C₁₆H₁₂N₂S₃ [P-1, No. 2] | r2SCAN+rVV10 shifted to the HSE06 gap | refractive index n (λ → ∞): 1.91 | high-frequency dielectric constant: 3.63 | real part of the complex refractive index at 589 nm: 1.97 | Δn(λ → ∞): 0.379 | birefringence at a wavelength of 589 nm: 0.435 | Abbe number: 19
intermetallic HoAu₂ [I4/mmm, No. 139] | RPBE | formation energy per atom: -0.87 eV/atom
Li₂Ti₆O₁₃ (lithium hexatitanate) [C2/m, No. 12], Ti vacancy (V_{Ti}), Wyckoff site 4i, x = 0.23, y = 0, z = 0.77 | r2SCAN with HSE06 band edges (remark: further charges may be stable) | emission FWHM at room temperature for electron capture in charge state -1: 0.85 eV
FeSeS [P2/m, No. 10] | r2SCAN | bulk modulus K: 136 GPa
Ba3GaAlGe2 [Imm2] | r2SCAN | NN Ga–Al separation: 2.51 Å | NN Al–Ge separation: 2.58 Å | NN Ga–Ge separation: 2.60 Å | NN Ba–Ga separation: 3.49 Å | NN Ba–Ge separation: 3.49 Å
InGaZnO₄ (IGZO) [P2/m, No. 10], Sn–H defect pair (Sn_{Ga}–Hᵢ), modeled as an ordered alloy | r2SCAN | ε(2+/0) − Ev: 1.83 eV
bismuth copper selenide (BiCu₃Se₄) [Pmn2₁, No. 31] | r2SCAN | D(EF): 0.76 per eV per atom
calcium magnesium sulfide (Ca₅MgS₆) [C2/m, No. 12] | r2SCAN | splitting of the top two valence bands: 0.00 eV